Calculated properties

TaLiI₆ (C2/m, no. 12) by r2SCAN+D3(BJ) -> volume of the unit cell (16 atoms) 582.0 Å³, volume per atom 36.37 Å³
In₂Ag₉Au (P4/mmm, no. 123) by MACE-MPA-0 (machine-learned potential) -> cell volume (12 atoms) 223.8 Å³
PdFeZrSi₂ (I-4m2, no. 119) by PBE -> unit cell volume (10 atoms) 148.5 Å³, volume per atom 14.85 Å³
SnSiGe2 (P-4m2) by MACE-MPA-0 (machine-learned potential) -> cell volume 99.98 Å³, number of formula units Z 1, volume per atom 25.00 Å³
Al₂Ru (Cmcm, no. 63) by r²SCAN -> cell volume V (Z = 4) 165.0 Å³
ZnMgAsF (Cmcm, no. 63) by r2SCAN+rVV10 -> cell volume (Z = 4) 286.6 Å³
ZrPbS3Se (Cmc21) by HSE06+D3(BJ) -> volume of the conventional unit cell (24 atoms) 552.1 Å³
Zn₄Hg₂S₂Te₃Se (Cm, no. 8) by PBEsol -> unit cell volume 625.5 Å³, number of formula units Z 2, volume per atom 26.06 Å³
ZrKPO₅ (C2/c, no. 15) by SevenNet-l3i5 (machine-learned potential) -> conventional cell volume 456.5 Å³, number of atoms in the cell 32
LiGaVO4 (C2/m) by r2SCAN+U -> cell volume V 283.6 Å³, number of formula units Z 4
RuSi₂ (Fm-3m, no. 225) by r2SCAN+rVV10 -> cell volume (Z = 4) 179.0 Å³, volume per atom 14.92 Å³
MnCuSrGe₂ (I-4m2, no. 119) by r²SCAN -> unit cell volume (Z = 2) 194.2 Å³